Simulation summary

We ran r2SCAN+rVV10 on amorphous Al$_{0.58}$Hf$_{0.42}$O$_{1.71}$ (remark: a learned potential made the glass) and found that its Cahill-Pohl minimum thermal conductivity at room temperature is 1.2 W m⁻¹ K⁻¹, its Cahill-Pohl lower limit to the thermal conductivity at high T is 1.4 W m⁻¹ K⁻¹, its longitudinal elastic wave speed is 5.94 km/s and its transverse sound velocity is 3.21 km/s.

When amorphous Ga$_{0.22}$Ge$_{0.15}$Se$_{0.63}$ is calculated with r2SCAN+rVV10 (remark: a learned potential made the glass; its conductivities tend to be high), the Cahill-Pohl minimum thermal conductivity at room temperature is 0.34 W m⁻¹ K⁻¹, the Cahill-Pohl lower limit to the thermal conductivity at high T is 0.35 W m⁻¹ K⁻¹, the longitudinal elastic wave speed is 2.74 km/s and the transverse sound velocity is 1.54 km/s.

When amorphous Ge$_{0.22}$As$_{0.47}$Se$_{0.31}$ is calculated with r2SCAN+rVV10 (remark: a learned potential made the glass; its conductivities tend to be high), the Cahill-Pohl minimum thermal conductivity at room temperature is 0.35 W m⁻¹ K⁻¹, the Cahill-Pohl lower limit to the thermal conductivity at high T is 0.36 W m⁻¹ K⁻¹, the longitudinal elastic wave speed is 2.71 km/s and the transverse sound velocity is 1.52 km/s.

When amorphous C-Si-H (22 at.% Si and 21 at.% H, balance C, ρ = 2.175 g/cm³) is calculated with r2SCAN+rVV10 (remark: a learned potential made the glass), the Cahill-Pohl minimum thermal conductivity at room temperature is 1.6 W m⁻¹ K⁻¹, the Cahill-Pohl lower limit to the thermal conductivity at high T is 2.3 W m⁻¹ K⁻¹, the longitudinal elastic wave speed is 8.96 km/s and the transverse sound velocity is 5.13 km/s.